DFT results

CsLaS₂ in P6₃/mmc
functional: HSE
softest optical mode frequency at q = 0 (negative if unstable): 34.68 cm⁻¹

Sr₂Ca₃Sb₄ in P2₁/c
functional: r²SCAN+rVV10
E_hull: 0.0 meV per atom
E_coh: 3.65 eV/atom
mass per unit volume: 4.54 g cm⁻³
formation energy E_f calculated with spin–orbit coupling (SOC): -1.235 eV/atom

Cu₂HgGeSe₃S in Cm, conduction electrons
functional: HSE06 with spin–orbit coupling
(PF/τ)_max (300 K): 1.8 ×10¹⁰ W/(m K² s)
(PF/τ)_max (600 K): 7.3 ×10¹⁰ W/(m K² s)
(PF/τ)_max (900 K): 16 ×10¹⁰ W/(m K² s)

LaPdSbO₆ in P312
functional: r²SCAN
electron effective mass in the ab plane: 1.8 mₑ
c-axis electron effective mass: 7.5 mₑ